Simulation summary

With PET-OMAD-S (machine-learned potential), we obtain for Cu4HfSi4Ti2 (space group Imm2, no. 44) a volume of the conventional unit cell of 301.8 Å³ and a number of formula units Z of 2.

Calculations on Ag3NbNiO5 (space group P4mm, no. 99) with r²SCAN+U yield a volume of the conventional unit cell (10 atoms) of 138.7 Å³ and a volume per atom of 13.87 Å³.

With r²SCAN, we obtain for CSnTh3 (space group Cmcm, no. 63) a volume of the conventional unit cell of 525.2 Å³ and a number of formula units Z of 4.

Calculations on CuRh2W (space group I4/mmm, no. 139) with HSE06 yield a volume of the conventional unit cell (8 atoms) of 108.2 Å³.

With PBEsol, we obtain for Al9Ni2Pt3Ti (space group R3, no. 146) a volume of the conventional unit cell (hexagonal axes, Z = 3) of 702.7 Å³ and a volume per atom of 15.61 Å³.

With r²SCAN+rVV10, we obtain for Zr2CI2 (space group P-3m1) a volume of the conventional unit cell (Z = 1) of 114.6 Å³.

Calculations on Cl3H2K (space group Pmmn, no. 59) with r²SCAN+rVV10 yield a volume of the conventional unit cell of 270.5 Å³ and a number of atoms in the cell of 12.

With rev-vdW-DF2, we obtain for LiOZn (space group R-3m, no. 166) a volume of the conventional unit cell (hexagonal axes) of 240.7 Å³ and a number of atoms in the cell of 18.

Calculations on AlPtRuZn (space group F-43m, no. 216) with MACE-MPA-0 (machine-learned potential) yield a volume of the conventional unit cell (16 atoms) of 222.3 Å³.

With PET-MAD-S 1.6 (machine-learned potential), we obtain for Ga2PAs (space group Cm) a volume of the conventional unit cell (8 atoms) of 171.9 Å³.

With HSE06, we obtain for AgGaMg2Te4 (space group I-42m, no. 121) a volume of the conventional unit cell of 517.6 Å³ and a number of atoms in the cell of 16.

With r²SCAN, we obtain for AuPt5Sc2 (space group Pbam, no. 55) a volume of the conventional unit cell of 256.6 Å³ and a number of formula units Z of 2.

Calculations on Mg2Zn3Ga (space group P63/mmc) with r²SCAN yield a volume of the conventional unit cell (12 atoms) of 197.3 Å³.

Calculations on Nb2CN (space group Pmmn) with PBEsol yield a volume of the conventional unit cell (8 atoms) of 86.24 Å³.

With r²SCAN, we obtain for PbTiO3 (space group R-3) a volume of the conventional unit cell (hexagonal axes) of 490.8 Å³ and a number of atoms in the cell of 30.

Calculations on HfLi2Mg6O18W3 (space group P3, no. 143) with r²SCAN+U yield a volume of the conventional unit cell (30 atoms) of 317.1 Å³ and a volume per atom of 10.57 Å³.

Calculations on AuF4Sc (space group R-3m, no. 166) with PET-MAD-S 1.6+D3(BJ) (machine-learned potential) yield a volume of the conventional unit cell (hexagonal axes) of 237.1 Å³ and a number of formula units Z of 3.

Calculations on Mg5Ag5Zn2 (space group R-3m) with r²SCAN yield a volume of the conventional unit cell (hexagonal axes) of 651.6 Å³ and a number of formula units Z of 3.

Calculations on A15 Ti3Ir (space group Pm-3n) with PBEsol yield a volume of the conventional unit cell (Z = 2) of 121.7 Å³ and a volume per atom of 15.21 Å³.

Calculations on AlRuSc2 (space group Fm-3m, no. 225) with r²SCAN yield a volume of the conventional unit cell of 283.2 Å³ and a number of atoms in the cell of 16.

With r²SCAN, we obtain for As4Ni4Y3 (space group Immm, no. 71) a volume of the conventional unit cell of 375.7 Å³ and a number of atoms in the cell of 22.

Calculations on CTcV2 (space group R-3m, no. 166) with r²SCAN yield a volume of the conventional unit cell (hexagonal axes) of 137.8 Å³, a number of atoms in the cell of 12 and a volume per atom of 11.48 Å³.

With r²SCAN, we obtain for As3La2Pd4Zn (space group P-4m2, no. 115) a volume of the conventional unit cell (Z = 1) of 194.0 Å³.

With r²SCAN, we obtain for UPt3 (space group P63/mmc) a volume of the conventional unit cell (Z = 2) of 142.6 Å³ and a volume per atom of 17.83 Å³.

Calculations on Heusler AlPd2Sc with LDA yield a volume of the conventional unit cell of 243.1 Å³ and a number of atoms in the cell of 16.

With r²SCAN0, we obtain for Zn(IO3)2·H2O (space group P21/c, no. 14) a volume of the conventional unit cell of 647.5 Å³ and a number of formula units Z of 4.

With rVV10, we obtain for O2W (space group P63/mmc, no. 194) a volume of the conventional unit cell (6 atoms) of 70.49 Å³.

With r²SCAN+rVV10, we obtain for Mg8Hg6AlRuTe16 (space group Cm) a volume of the conventional unit cell of 2129 Å³, a number of atoms in the cell of 64 and a volume per atom of 33.27 Å³.

With MACE-MPA-0 (machine-learned potential), we obtain for H2OSSe2Y2 (space group Pm, no. 6) a volume of the conventional unit cell (Z = 1) of 154.3 Å³ and a volume per atom of 19.29 Å³.

Calculations on IrSi2V5 (space group P-4m2, no. 115) with r²SCAN yield a volume of the conventional unit cell (Z = 1) of 102.2 Å³ and a volume per atom of 12.78 Å³.

With r²SCAN, we obtain for BeGe4Ni11 (space group I4/mmm, no. 139) a volume of the conventional unit cell (64 atoms) of 698.2 Å³.

With PBEsol, we obtain for AlIn7P2Sb6 (space group Pm) a volume of the conventional unit cell of 502.5 Å³ and a number of formula units Z of 1.